Compound	Space group	System	Method	Remark	Result	measured
sodium copper oxide (NaCuO2)	Cmcm	temperature: 300	HSE06 hybrid DFT	-	lattice thermal conductivity along c at 300 K by the Boltzmann equation in HSE06 4.81 W/(m K)	-
SrPd2F11	I4/mcm	-	HSE06 hybrid DFT	-	sizes of the largest moments within atomic spheres (Pd) 0.20 μB; sizes of the largest moments within atomic spheres (F) 0.11 μB	-
C24H26N2O2Si2	P-1	-	r²SCAN+rVV10 shifted to the HSE06 gap	-	calculated onset above band gap 0.21 eV; onset of direct absorption at 10 per μm 3.36 eV; direct absorption at 589 nm 0.00 per μm	-
Mn3O2(OH)2	I2_13	-	r²SCAN+U	-	largest atomic moment 3.99 μB; magnetisation 0.00 T; lead of parallel spins over the best other order -89 meV per magnetic atom	-
CuAu-ordered Ga2AsP	P-4m2	Ga vacancy	HSE06 hybrid DFT	-	transition level above valence band (-2/-3) 1.20 eV; transition level below conduction band (-2/-3) 0.69 eV	-
intermetallic CsSrBi	P4/nmm	at 3 gigapascals	r2SCAN meta-GGA	-	hole mass (harmonic mean over directions) 0.783 m_e; shear modulus (Hill average) 5.03 GPa; Young's modulus (Hill average) 14.18 GPa; elastic constant C11 39.72 GPa; elastic constant C12 17.25 GPa	-
amorphous aluminum-nitrogen (50 at.% Al and 50 at.% N)	-	substitutional Yb on the Al site, arithmetic mean over sites	HSE06 hybrid DFT	this method missed its lab check in oxides; a learned potential made the glass	vertical level above valence band (charge -1 to 0) 2.15 eV; vertical level below conduction band (charge -1 to 0) 1.37 eV	-
lanthanum ytterbium sulfide (LaYbS3)	Pnma	at T = 600 K	r2SCAN meta-GGA	-	frequency below which heat is carried in 100 nm grains (50%) 46 cm-1; frequency below which heat is carried in 100 nm grains (90%) 121 cm-1	-
amorphous Ge27Te36Se27S10	-	-	r²SCAN+rVV10	a learned potential made the glass	mean Born charge (Ge) 2.45 e; mean Born charge (S) -1.89 e; mean Born charge (Se) -1.51 e; mean Born charge (Te) -0.23 e	-
copper niobium oxide (CuNbO3)	P2_1/c	substitutional C on the O site, on the 4e position, fractional coordinates 0.05, 0.06, 0.81	r²SCAN with HSE06 band edges	-	relaxation energy (hole capture at charge -1) 0.33 eV; mean phonon energy (hole capture at charge -1) 48 meV; lower bound on the Huang Rhys factor (hole capture at charge -1) 7.0; emission width at 300 K (hole capture at charge -1) 0.35 eV	-
CsCl-type PdAl	-	-	r2SCAN meta-GGA	-	absorption of a small sphere in water (400 to 700 nm) 34 μm²/μm³; absorption of a small sphere in water (700 to 1350 nm) 0.94 μm²/μm³	-
Hf2N2S	P-3m1	interstitial Hf, in the growth that favours it most	r²SCAN with HSE06 band edges	further charges may be stable	formation energy with Fermi level at valence band top (charge +4) 2.37 eV; formation energy with Fermi level at valence band top (charge +3) 2.92 eV; formation energy with Fermi level at valence band top (charge +2) 3.52 eV; formation energy with Fermi level at valence band top (charge +1) 4.82 eV; formation energy with Fermi level at valence band top (charge 0) 6.10 eV	-
CaCN2	R-3m	-	DFT (PBEsol)	doubtful: it relaxed to a cell whose proportions differ from the given one's by over 8%	bulk modulus 75 GPa	-
zinc selenide (ZnSe)	P3m1	-	DFT (PBEsol)	-	lowest optical phonon at the zone centre (negative if imaginary) 25.28 cm⁻¹; mean lattice thermal conductivity at 300 K 13.48 W/(m K); lattice thermal conductivity across the c axis at 300 K 13.92 W/(m K); lattice thermal conductivity along the c axis at 300 K 12.61 W/(m K); mean lattice thermal conductivity at 300 K with a single isotope of each element 14.00 W/(m K)	ZnSe (F-43m): thermal conductivity = 18 W/(m K) (300 K, CVD material), thermal conductivity = 0.19 W/(cm K), or 19 W/(m K) (298 K); ZnSe (cubic, F-43m): thermal conductivity = 18 W/(m K) (single crystal)
zinc telluride (ZnTe)	-	migration of the Pd interstitial, net charge 0	r2SCAN meta-GGA	this method missed its lab check	migration barrier (in all three dimensions) 0.25 eV	-
TlInSe	P31m	-	r²SCAN+rVV10	-	bulk modulus 26 GPa	-
potassium iridium chloride (K3IrCl7)	Cm	-	r²SCAN+rVV10	-	calculated band gap 0.22 eV	-
SrMgS2O8	R-3	(0001) plane strained biaxially by +3%	HSE06 hybrid DFT	without LO-TO splitting	highest zone-center phonon frequency 1198 cm⁻¹	-
β-NaFeO2-type MgSiN2	-	substitutional Sb on the Mg site, 6.25% Sb doping	HSE06 hybrid DFT	-	calculated widest gap near the Fermi level 1.517 eV; calculated gap between filled and empty levels 1.517 eV; net spin moment of the cell 1 μB; largest spin moment on one atom 0.199 μB	undoped MgSiN2 (Pna21): band gap = 5.6 eV (X-ray emission and absorption)
MgGaAlF6	P312	-	r2SCAN meta-GGA	-	quadrupole coupling size (Ga) 5.17 MHz; highest NQR line (Ga) 2.58 MHz; field gradient Vzz (Al) 0.24 ×10²¹ V/m²; field gradient's asymmetry (Al) 0.00; quadrupole coupling size (Al) 0.851 MHz; highest NQR line (Al) 0.255 MHz	-
La2Ag2O5	C2/m	(100) surface, 6.1 Å film	DFT (PBEsol)	-	calculated band gap 0.00 eV	-
neodymium nickel oxide (NdNiO3)	Pnma	-	r²SCAN+U	-	states at the Fermi level 0.12 per eV per atom	-
Sr4PbCeO8	P2/m	-	r2SCAN meta-GGA	-	electrons per atom (filled shells, Ce 4f) 0.9; band centre from the valence band top (filled shells, Ce 4f) -0.70 eV; electrons per atom (filled shells, O 2p) 5.1; band centre from the valence band top (filled shells, O 2p) -1.26 eV	-
marcasite-type RuP2	Pnnm	P vacancy, growth conditions most conducive to defect formation	r²SCAN with HSE06 band edges	-	formation energy with Fermi level in mid gap 3.27 eV	-